{"formula": "tetragonal ZnBeSe2", "sg": "I-42d, no. 122", "case": "N_Se", "xc": "r2SCAN with HSE06 band edges", "(0/-) acceptor level above the valence band [eV]": 0.10, "(0/-) acceptor level below the conduction band [eV]": 3.51}